Simulation summary

Calculations on monoclinic Hf2PtSe4S2 (C2/m, No. 12) with r²SCAN+D4 yield a cell volume (Z = 2) of 431.3 Å³.
Calculations on tetragonal ZnCo2Hf (P4/mmm, No. 123) with DFT (r2SCAN) yield a volume of the conventional unit cell of 53.76 Å³, a number of atoms in the cell of 4 and a volume per atom of 13.44 Å³.
With DFT (r2SCAN), we obtain for tetragonal InHgBa4 (P4/mmm, No. 123) a cell volume V (Z = 1) of 283.0 Å³.
Calculations on monoclinic NaSbSe2 (Pc, No. 7) with r²SCAN+rVV10 yield a cell volume (Z = 2) of 216.5 Å³.
With PET-MAD-S 1.6+D3(BJ) (machine-learned potential), we obtain for kyanite (Al2SiO5) a unit cell volume (32 atoms) of 291.2 Å³ and a volume per atom of 9.101 Å³.
With DFT (r2SCAN), we obtain for rhombohedral CuYO3 (R3m, No. 160) a volume of the conventional unit cell (hexagonal axes, 15 atoms) of 183.8 Å³ and a volume per atom of 12.25 Å³.
With MACE-MPA-0 (machine-learned potential), we obtain for tetragonal Rh3Ta (I4/mmm, No. 139) a unit cell volume (Z = 4) of 238.0 Å³ and a volume per atom of 14.87 Å³.
Calculations on monoclinic TiNbTaSi6 (P2, No. 3) with PET-MAD-S 1.6 (machine-learned potential) yield a unit cell volume of 127.8 Å³ and a number of formula units Z of 1.